r2SCAN run on LTO lanthanum cuprate finished: unit cell volume = 381.1 Å³, number of atoms in the cell = 28, volume per atom = 13.61 Å³
non-SCC DFTB (tight binding) run on α-cristobalite silica [P4₁2₁2, #92] finished: unit cell volume = 162.2 Å³, number of formula units Z = 4, volume per atom = 13.52 Å³
r2SCAN run on tetragonal TlLi₂NaTe₃ [P4/mmm, #123] finished: unit-cell volume = 226.1 Å³, number of formula units Z = 1
r2SCAN+D4 run on GaSbTe [Pbam] finished: unit cell volume = 756.7 Å³, number of atoms in the cell = 24, volume per atom = 31.53 Å³
rVV10 run on GeSn2S5Se [P3m1] finished: unit cell volume (9 atoms) = 208.0 Å³
r2SCAN run on Zr3GeP [P-1] finished: volume of the conventional unit cell (20 atoms) = 403.4 Å³
LDA run on trigonal SnAuAg₂ [P3m1, #156] finished: cell volume (Z = 1) = 73.74 Å³, volume per atom = 18.43 Å³
r2SCAN run on Ca2CuGe [P21/m] finished: conventional cell volume = 195.3 Å³, number of atoms in the cell = 8
r2SCAN run on Cs2Te3 [Immm] finished: unit-cell volume = 444.3 Å³, number of atoms in the cell = 10, volume per atom = 44.43 Å³
MACE-MPA-0 (machine-learned potential) run on GeTiO3 [P4mm] finished: cell volume V = 67.29 Å³, number of formula units Z = 1, volume per atom = 13.46 Å³
r2SCAN run on FeVTe2 [P-3m1] finished: unit cell volume (4 atoms) = 89.92 Å³, volume per atom = 22.48 Å³
r2SCAN run on NbAu [Pmma] finished: conventional cell volume (4 atoms) = 69.25 Å³
PBEsol run on SrAlInSnO6 [R3] finished: volume of the unit cell (hexagonal axes, 30 atoms) = 430.9 Å³
r2SCAN run on PtAgCuAl [Pmmm] finished: unit cell volume = 57.60 Å³, number of atoms in the cell = 4, volume per atom = 14.40 Å³
r2SCAN+D3(BJ)-ATM run on orthorhombic TiSnHf₂O₈ [Cmm2, #35] finished: cell volume V (Z = 2) = 284.4 Å³
LDA run on monoclinic W₂YbLiO₈ [P2/c, #13] finished: cell volume V (24 atoms) = 274.8 Å³